DFT results

DFT-r2SCAN gives Nb2BaO3 (space group I4/mmm) a volume of the conventional unit cell (Z = 4) of 371.0 Å³ and a volume per atom of 15.46 Å³. r²SCAN+rVV10 predicts that Ge2BiSb3Se8 (space group Pm) has a volume of the conventional unit cell of 381.9 Å³ and a number of atoms in the cell of 14. DFT-HSE06 predicts that ZnCr2Se4 (space group Fd-3m) has a volume of the conventional unit cell of 1175 Å³, a number of formula units Z of 8 and a volume per atom of 20.98 Å³. DFT-PBEsol predicts that ScTaO4 (space group Cmc21) has a volume of the conventional unit cell of 303.1 Å³ and a number of atoms in the cell of 24. DFT-PBEsol gives SnSrNa2S4 (space group I-42m) a volume of the conventional unit cell of 398.6 Å³ and a number of formula units Z of 2. MACE-MPA-0 (machine-learned potential) predicts that Ga3PtSm (space group I-4m2) has a volume of the conventional unit cell of 187.6 Å³, a number of formula units Z of 2 and a volume per atom of 18.76 Å³. DFT-r2SCAN gives BeCu2GeS4 (space group I-4) a volume of the conventional unit cell (Z = 2) of 274.1 Å³. HSEsol gives GaAuZn2Te4 (space group I-42m) a volume of the conventional unit cell of 455.2 Å³, a number of atoms in the cell of 16 and a volume per atom of 28.45 Å³. DFT-PBEsol gives galena (PbS) (space group Fm-3m) a volume of the conventional unit cell (Z = 4) of 204.8 Å³ and a volume per atom of 25.60 Å³. DFT (LDA) gives Cd3Mg3SeTe5 (space group P3m1) a volume of the conventional unit cell (Z = 1) of 379.9 Å³ and a volume per atom of 31.66 Å³. DFT-PBEsol predicts that Cu2PdTe6 (space group P-31m) has a volume of the conventional unit cell (9 atoms) of 208.0 Å³. DFT-r2SCAN gives ZnScAsO (space group P4/nmm) a volume of the conventional unit cell (Z = 2) of 124.0 Å³ and a volume per atom of 15.51 Å³.